Computed values

Formula  Space group  System  Functional  Remark  Result
triclinic Ca(HSeO3)2·H2O  P-1  -  r2SCAN  -  Frohlich constant for electrons 4.22; conduction-band polaron binding energy 273 meV; Fröhlich α (holes) 8.84; effective LO phonon energy ħω_LO 61 meV
orthorhombic LaCu2Ga5  Immm  -  r2SCAN  -  principal component of the electric field gradient at the lanthanum site -4.27 ×10²¹ V/m²; (Vxx − Vyy)/Vzz at the La site 0.97; size of the La NMR quadrupolar coupling CQ 21.3 MHz; highest pure quadrupole resonance frequency of lanthanum 4.09 MHz; principal component of the electric field gradient at the copper site 0.99 ×10²¹ V/m²; (Vxx − Vyy)/Vzz at the Cu site 0.24
orthorhombic TiW3CN3  Pmm2  -  PBEsol  without LO-TO splitting  top zone-centre optical mode 690 cm-1
orthorhombic CoRu  Pmma  -  r2SCAN  -  pressure derivative of the highest mode frequency 2.3 cm-1/GPa; mode gamma of the highest-energy phonon 2.22; smallest Gruneisen parameter of phonon modes at 50 cm-1 and above 1.8; K 249 GPa
monoclinic CaLaFeMoO6  Pc  -  r²SCAN+U  -  effective hole mass parallel to b 2.5 m_e; valence-band hole effective mass at an angle of 3° to a 2.8 m_e; hole effective mass at 3° from the c* axis 20 m_e
triclinic InAl2TiO6  P-1  -  r²SCAN+U  -  crystal density 4.60 g/cc; signed distance to the hull of all other phases (positive above) 86 meV per atom
orthorhombic La4Co2Ag  Cmcm  -  r2SCAN  -  real permittivity ε′ at 633 nm -5.8; optical dielectric constant (imaginary part, 633 nm) 20
V3PdCu  I4mm  -  HSE06  -  density of states within about 0.2 eV of the Fermi energy 0.552 states/eV per atom
monoclinic NaLaNiWO6  P2_1/m  -  r²SCAN+U  -  magnetic moment per atom 0.00 Bohr magnetons per atom
monoclinic CsTlGeOS2  C2/m  -  r²SCAN+rVV10  -  NN Ge–O separation 1.83 Å; NN Ge–S separation 2.15 Å; NN Tl–S separation 2.85 Å; NN Cs–O separation 3.22 Å
MgGeAs2  I-42d  -  r²SCAN + SOC  -  intrinsic conductivity per unit relaxation time (σ/τ) at T = 600 K 2.8e-05 ×10¹⁸ per Ω m s; intrinsic conductivity per unit relaxation time (σ/τ) at T = 900 K 0.0029 ×10¹⁸ per Ω m s
N  Immm  at 6 GPa  rev-vdW-DF2  doubtful  orientationally averaged effective hole mass (harmonic average) 3.034 m_e
monoclinic BiVO3  P2_1/c  -  r²SCAN+U  -  asymptotic Curie temperature 33 K
Y4N2Se2S  C2/m  -  r2SCAN  -  static dielectric constant 14.7
monoclinic Y2PdCu2  C2/m  -  r2SCAN  -  Y 4d partial density of states at the Fermi level per eV per Y atom 0.97; Pd 4d partial density of states at the Fermi level per eV per Pd atom 0.13; Cu 3d partial density of states at the Fermi level per eV per Cu atom 0.075
La3NiGaS7  P63  at 600 K  r2SCAN  -  cubic force at classical thermal amplitudes (% of harmonic) 26; percentage contribution of four-phonon processes to the scattering of heat-carrying phonons 8; tunnelling contribution as a percentage of thermal conductivity 26